DFT results

Crystal  Space group  System  Theory  Remark  Result
ordered AgInSe₀.₅S₁.₅  C2  p-type transport  HSE06 + spin-orbit coupling  -  Seebeck coefficient at 300 K (doping 1e+18 per cm³) 474 μV/K; Seebeck coefficient at 300 K (doping 1e+19 per cm³) 285 μV/K; Seebeck coefficient at 300 K (doping 1e+20 per cm³) 143 μV/K; Seebeck coefficient at 300 K (doping 1e+21 per cm³) 64 μV/K
vanadium chromium platinum nitride (VCr₂PtN)  P4/mmm  -  r2SCAN  -  interband ε2 (0.5 eV) 46; interband ε2 (0.75 eV) 34; interband ε2 (1 eV) 30; interband ε2 (1.25 eV) 28; interband ε2 (1.5 eV) 27; interband ε2 (2 eV) 23
Ba2Mn2O5  C2  (11-2) surface  r2SCAN  may be polar  surface energy 0.93 J/m2
lanthanum nickel nitride (La₂NiN₃)  Immm  -  r2SCAN  -  magnetisation 0.13 T; spin polarisation at Fermi level -82 %
Al4N3P  P-43m  +2.25% biaxial strain in the (001) plane, other dimensions held  MS0  -  energy relative to the unstrained cell 13.19 meV/atom; mean in-plane stress, positive in tension 7.494 GPa
Y-Pd-Ag-Ga compound Y₂Pd₃AgGa₄  P4̄m2  -  r2SCAN  -  field gradient Vzz (Y) 4.64 ×10²¹ V/m²; field gradient's asymmetry (Y) 0.04; field gradient Vzz (Ag) 1.31 ×10²¹ V/m²; field gradient's asymmetry (Ag) 0.00
gallium oxide (Ga₂O₃)  Immm  -  r2SCAN+U  -  net moment 0.00 μB/atom
BaCdOS (112̄0) surface  P6₃mc  6.3 Å thick film  PBEsol+D3  -  surface electron affinity 2.15 eV